Simulation summary

| Formula | Method | Remark | Result |
|---|---|---|---|
| film of orthorhombic Sr3Sn2O7 (100) on defect chalcopyrite ZnIn2Se4 (100) | r2SCAN+rVV10 | - | ideal work of separation (W_sep) 0.328 J m⁻²; smallest cross-interface atomic separation 2.81 Å; interface dipole potential step ΔV -0.970 eV |
| P42/mnm IrO2(110) on P-4m2 InGaSb2(001) [zincblende (100)] | r2SCAN+rVV10 | this method failed a lab check: work of separation | ideal work of separation (W_sep) 1.95 J m⁻² |
| NiPS3 (2L) | r2SCAN+rVV10 | this method failed a lab check: work of separation | work of adhesion (Wad) 0.278 J m⁻² |
| film of monoclinic ScNbO4 (110) on cubic TiCoSb (110) | r2SCAN+rVV10 | - | ideal work of separation (W_sep) 1.29 J m⁻²; smallest cross-interface atomic separation 1.88 Å; interface dipole potential step ΔV -0.16 eV |
| film of D0a TaNi3 (100) on orthorhombic CrB (111) | r2SCAN+rVV10 | - | ideal work of separation (W_sep) 4.69 J m⁻²; smallest cross-interface atomic separation 1.94 Å; work function of the film minus that of the substrate -0.108 eV |
| film of cubic ZrC (100) on monoclinic SrSiO3 (11-1) | r2SCAN+rVV10 | this method failed a lab check: work of separation | ideal work of separation (W_sep) 0.73 J m⁻² |
| P-3m1 ZrSe2(0001) on P42/mnm CoF2(100) | r2SCAN+rVV10 | - | ideal work of separation (W_sep) 0.256 J m⁻²; smallest cross-interface atomic separation 3.07 Å; interface dipole potential step ΔV -0.235 eV |
| F-43m SiGe(110) on Pnma Rb2ZnCl4(001) | r2SCAN+rVV10 | - | ideal work of separation (W_sep) 0.291 J m⁻²; smallest cross-interface atomic separation 2.35 Å; interface dipole potential step ΔV 1.70 eV |